Calculated properties

Within r2SCAN+rVV10, Pd5AlI2 (space group I4/mmm) is found to have a real permittivity ε′ at 633 nm of 3.5 and an imaginary part of the dielectric constant at a wavelength of 633 nm of 25.
Within r2SCAN, Ba4O3F (space group #221) is found to have a real permittivity ε′ at 633 nm of 0.06 and an imaginary part of the dielectric constant at a wavelength of 633 nm of 0.33.
Sr2LaY (space group P4mm) was studied in r2SCAN, where its real permittivity ε′ at 633 nm equals -6.6 and its imaginary part of the dielectric constant at a wavelength of 633 nm equals 15.
BaRh2Zn5 (space group Immm) was studied in r2SCAN, where its real permittivity ε′ at 633 nm equals -9.7 and its imaginary part of the dielectric constant at a wavelength of 633 nm equals 14.
Within r2SCAN, Y3Ni2 intermetallic (space group #148) is found to have a real permittivity ε′ at 633 nm of -4.3 and an imaginary part of the dielectric constant at a wavelength of 633 nm of 20.
Y4RuRh intermetallic (space group #15) was studied in r2SCAN, where its real permittivity ε′ at 633 nm equals 3.7 and its imaginary part of the dielectric constant at a wavelength of 633 nm equals 17.
Y2CuAs2 (space group P63/mmc) was studied in r2SCAN, where its real permittivity ε′ at 633 nm equals 4.9 and its imaginary part of the dielectric constant at a wavelength of 633 nm equals 18.
YMg4Cu2 intermetallic (space group #136) was studied in r2SCAN, where its real permittivity ε′ at 633 nm equals -15 and its imaginary part of the dielectric constant at a wavelength of 633 nm equals 13.